- CdCN$_{2}$ (1 1 0) (space group #122), 13.8 Å film: r2SCAN+D3(BJ) (remark: doubtful: it includes the strain energy of another functional's geometry) specific surface energy 0.38 J m-2
- Sc3SeS (space group P4/nmm), (001) surface: r2SCAN+D4 specific surface energy 0.31 J m-2
- ZnMoN2 (space group P63mc), (10-15) surface: r2SCAN specific surface energy 2.19 J m-2
- Sr4OCl6 (space group P63mc), (10-10) surface, ending in Cl over 2 Cl: r2SCAN+rVV10 specific surface energy 0.36 J m-2
- CaFeO3 (space group Pnma), (100) surface, ending in 2 O over Ca: r2SCAN specific surface energy 1.00 J m-2
- Ag2MgTe2 (space group P-3m1), (01-11) surface: r2SCAN+rVV10 specific surface energy 0.40 J m-2
- NiFe$_{2}$O$_{4}$ (1 0 2) (space group #46): r2SCAN+U specific surface energy 1.35 J m-2
- Sr$_{2}$AgTaO$_{6}$ (0 1 0) (space group #11): r2SCAN specific surface energy 0.98 J m-2
- NaAgIn2Se4 (space group P2/m), (011) surface: r2SCAN+rVV10 (remark: perhaps lowered by a distortion) specific surface energy 0.54 J m-2
- TbPtIn (space group P-62m), (20-21) surface: r2SCAN specific surface energy 1.22 J m-2
- BiZrO$_{4}$ (1 1 1) (space group #13): r2SCAN specific surface energy 0.72 J m-2
- SrCu2Al2 (space group I4/mmm), (116) surface: r2SCAN specific surface energy 1.10 J m-2
- L21 Co$_{2}$NbSn (1 1 0), Co$_{2}$NbSn termination above Co$_{2}$NbSn: r2SCAN specific surface energy 1.70 J m-2
- Zr$_{3}$Sb (1 0 1) (space group #82): r2SCAN specific surface energy 1.60 J m-2
- Sr$_{2}$MgGe$_{2}$O$_{7}$ melilite (1 0 1): r2SCAN specific surface energy 0.99 J m-2
- Zr$_{2}$NiP$_{2}$ (10$\bar{1}$4) (space group #194), no spin: r2SCAN specific surface energy 1.75 J m-2
- NaSiBO$_{4}$ (0001) (space group #173): r2SCAN (remark: may be polar) specific surface energy 1.17 J m-2
- MnAl$_{2}$CrN$_{4}$ (1 1 2) (space group #82): r2SCAN (remark: may be polar) specific surface energy 1.80 J m-2
- Ba$_{2}$WO$_{5}$ (1 0 0) (space group #62): r2SCAN specific surface energy 0.59 J m-2
- La3AlO6 (space group Cmc21), (110) surface: r2SCAN specific surface energy 0.89 J m-2
- ordered Mg$_{0.5}$Cd$_{0.5}$Se$_{0.5}$Te$_{0.5}$ (11$\bar{2}$0) (space group #160), 11.0 Å film: r2SCAN+D3(BJ)-ATM (remark: doubtful: it includes the strain energy of another functional's geometry) specific surface energy 0.42 J m-2
- Sc$_{3}$Ni$_{8}$Ag (10$\bar{1}$4) (space group #160): r2SCAN specific surface energy 2.09 J m-2
- KNbTe$_{2}$ (0001) (space group #194): r2SCAN (remark: may be polar) specific surface energy 0.74 J m-2
- Fe7Te6 (space group Cmm2), (001) surface: r2SCAN specific surface energy 0.11 J m-2
- LuNb$_{6}$Cl$_{18}$ (10$\bar{1}$4) (space group #148), Cl termination above Cl, Cl, Cl, Nb and Cl: r2SCAN+rVV10 specific surface energy 0.40 J m-2
- double perovskite La$_{2}$NiOsO$_{6}$ (1 0 $\bar{2}$): r2SCAN specific surface energy 1.34 J m-2
- Y$_{2}$MnGa$_{3}$ (10$\bar{1}$0) (space group #194), 9.5 Å film: r2SCAN+rVV10 (remark: doubtful: it includes the strain energy of another functional's geometry) specific surface energy 1.32 J m-2
- RbCuHfSeS$_{2}$ (1 1 0) (space group #63): r2SCAN specific surface energy 0.51 J m-2
- W5N6 (space group P63/mcm), (11-24) surface: r2SCAN+rVV10 specific surface energy 3.15 J m-2
- LiMnAl$_{2}$ (3 3 1) (space group #225): r2SCAN specific surface energy 1.27 J m-2
- Ca$_{3}$STe$_{2}$ (10$\bar{1}$0) (space group #194), 3.7 Å film: r2SCAN+SOC specific surface energy 0.69 J m-2
- Y$_{5}$Cu$_{4}$Ga (1 1 0) (space group #123), 9.7 Å film: r2SCAN+D3(BJ) (remark: doubtful: it includes the strain energy of another functional's geometry) specific surface energy 1.38 J m-2